rVV10 run on tetragonal ZrTa3Si4Te4 in I4mm finished: D(E) averaged from about 0.4 eV below to about 0.4 eV above EF = 0.396 states/eV per atom, Hill-averaged shear modulus GH = 31.31 GPa, Hill Young's modulus EH = 79.01 GPa, maximum zone-centre phonon frequency ω_max of the modelled cell = 398.7 cm^-1, TaSiTe–ZrSiTe mixing energy (P4/nmm endmembers as reference) = 5.650 meV/atom, ν (Hill average) = 0.262
r²SCAN run on YFe4Al in F-43m finished: L* (CIELAB colour) = 79, CIELAB a* = -2, CIELAB yellow-blue coordinate b* = 5, CIELAB chroma = 5
r2SCAN+rVV10 run on monoclinic Cs2Ag2NpSe4 in C2/m finished: zz component of the Cs electric-field-gradient tensor in its principal axis system = -6.74 ×10²¹ V/m², cesium electric field gradient (EFG) asymmetry parameter = 0.17, magnitude of the Cs quadrupole coupling constant = 0.559 MHz, highest nuclear quadrupole resonance frequency of cesium = 0.119 MHz, zz component of the Ag electric-field-gradient tensor in its principal axis system = -1.30 ×10²¹ V/m², silver electric field gradient (EFG) asymmetry parameter = 0.84
r2SCAN+rVV10 run on monoclinic C4H14CuK2N6O8 in P21/c finished: magnitude of the Cu quadrupole coupling constant = 20.2 MHz, highest nuclear quadrupole resonance frequency of copper = 10.7 MHz
r2SCAN+U+rVV10 run on monoclinic CoMnO4 in P2/m finished: electron effective mass me* at 2° from a = 0.85 mₑ, electron effective mass along b = 1.0 mₑ, electron effective mass at 2° from the normal to the ab plane = 1.4 mₑ
GGA-PBEsol run on Co6LiZnGa4 in I4/mmm finished: volume = 11 Å3/atom
r2SCAN with spin–orbit coupling run on monoclinic SrSnS2 in Cm (remark: The undoped crystal's own electrons and holes change the coefficient by 10 μV/K or more up to 10¹⁸ per cm³ at 900 K, and the second set's often at heavier doping and lower temperature too. Those values hang on the gap, and on giving electrons and holes the same relaxation time. r2SCAN usually makes a gap too narrow. HSE06 gives these bands a gap of 0.82 eV) finished: intrinsic carrier concentration ni at T = 300 K = 2.9e+13 cm^-3, intrinsic carrier concentration ni at T = 600 K = 3.9e+16 cm^-3, intrinsic carrier concentration ni at T = 900 K = 6.1e+17 cm^-3
r2SCAN+rVV10 run on triclinic C12H10ClIN2 in P-1 finished: C24 = 3.6 GPa, C25 = 1.2 GPa, C26 = 0.8 GPa, C34 = 8.0 GPa, C35 = -1.2 GPa, C36 = 0.1 GPa
HSE run on tetragonal ordered Hf0.75Zr0.25O2 in I-42m, Hf 4f7/2 finished: core-level-to-VBM binding energy difference = 13.50 eV
r²SCAN run on Heusler Co2MnSn, Vac(Mn) (q = 0), Mn-rich chemical potentials (remark: ends as Co on Mn's site beside a vacancy of Co) finished: unrelaxed formation energy E_f = 2.78 eV, Δμ_tot = 1.1 μB
mTASK run on cubic ScGaBr6 in Fm-3m, lattice fixed to that of YGaBr6 (remark: doubtful) finished: hole effective mass mh* harmonically averaged over directions = 1.411 mₑ
r²SCAN run on rhombohedral Na12HfO6 in R-3 finished: lowest plasma energy ħω_p over all polarisations = 1.45 eV, ωp,mid/ωp,max (principal values) = 1, solar-weighted absorptance of a planar surface = 72 %, daylight transmittance at a film thickness of 10 nm = 73 %, −ε1/ε2 at 633 nm = 0.00, reflectivity at 633 nm = 13 %
HSE run on cubic Li2O (dilithium oxide) in Fm-3m, Bi(Li), site fraction 1/32 finished: ⟨d⟩ from the doped site to its 4 NNs = 2.387 Å, atomic volume change ΔΩ/Ω0 = 10.46 %
r2SCAN with HSE06 band edges run on CaMg3SiN4 in I41/a, Sm on Ca's site, in the growth that favours it most (remark: further charges may be stable) finished: formation energy for EF in the middle of the band gap = -0.14 eV
r²SCAN run on monoclinic Ni6IrCu2 in C2/m finished: volume = 11 Å3/atom
r²SCAN run on La4AgC in C2/c finished: C 2p orbital occupancy per atom = 3.0, C 2p-band center vs. EF (occupied states) = -2.07 eV
r2SCAN+rVV10 run on TlHg2InBr4 in P1 finished: zz component of the Tl electric-field-gradient tensor in its principal axis system = -10.8 ×10²¹ V/m², zz component of the In electric-field-gradient tensor in its principal axis system = 3.72 ×10²¹ V/m², indium electric field gradient (EFG) asymmetry parameter = 0.96, magnitude of the In quadrupole coupling constant = 69.4 MHz, highest nuclear quadrupole resonance frequency of indium = 10.7 MHz
r2SCAN+rVV10 run on P42/mnm TiO2(100) on P3121 GeO2(10-11) finished: smallest cross-interface atomic separation = 1.77 Å
r²SCAN run on Li6Cu4Be5Sn4SiS20 in I-4, (100) surface finished: valence band maximum below the vacuum level = 5.6 eV
r2SCAN+U run on CuSiO3·H2O dioptase finished: zz component of the Cu electric-field-gradient tensor in its principal axis system = -16.4 ×10²¹ V/m², copper electric field gradient (EFG) asymmetry parameter = 0.33, magnitude of the Cu quadrupole coupling constant = 87.1 MHz, highest nuclear quadrupole resonance frequency of copper = 44.3 MHz, zz component of the Si electric-field-gradient tensor in its principal axis system = 2.00 ×10²¹ V/m², silicon electric field gradient (EFG) asymmetry parameter = 0.99
r2SCAN+U run on Ba2FeInO6 in P4/mmm finished: bulk resistivity times mean free path along the axis where the product is largest = 77.6 ×10⁻¹⁶ Ω m², charge-current spin polarization Pj = 54 %
PET-OMat-S (machine-learned potential) run on tetragonal MgLa2Ga3 in P4/mmm finished: lowest q = 0 optical phonon frequency ν_opt (minus sign if imaginary) = 60.64 cm^-1
r²SCAN run on Ba2Ag2F7 in C2/m finished: energy above the convex hull = 106 meV/atom, cohesive energy = 4.21 eV/atom, mass per unit volume = 5.49 g/cc
r2SCAN+rVV10 run on monoclinic Y4AsTe2Se in P2/m finished: calculated Eg (with SOC) = 0.00 eV